Simulation summary

At the DFT (PBEsol) level, PtCa2Se [R-3m] (remark: doubtful) shows an average electronic part of the relative permittivity of 10.54 and an orientationally averaged refractive index in the long-wavelength limit of 3.247.